* RuSSn [#14]: DFT (r2SCAN) plasma energy ħω_p 2.22 eV, r.m.s. Fermi speed 2.92 ×10⁵ m/s, product of resistivity and mean free path 32.2 ×10⁻¹⁶ Ω m², minimum plasma energy ħω_p 1.79 eV, largest principal plasma frequency 2.59 eV, resistivity–mean free path product along the best axis 23.7 ×10⁻¹⁶ Ω m²
* Cs₄Ga₂S₅ [#2]: r2SCAN+rVV10 VBM-referenced center of mass of the occupied S 3p partial DOS -1.34 eV
* Mo₅N₃W [#156]: DFT-PBEsol electron-phonon resistivity at 300 K 33.7 μΩ cm
* BaNpO₅Zn [#15]: DFT (r2SCAN) size of the spin moment per neptunium atom with spin-orbit interaction included 0.93 μ_B